1. Ca2O2Cl3 (space group C2/m), -3% uniaxial strain along [100], other dimensions held: r2SCAN lowest zone-center optical phonon frequency (negative if imaginary) 99.06 cm-1
2. strontium tungsten fluoride (SrWF5) (space group C2/c): HSE06 computed electronic band gap 3.15 eV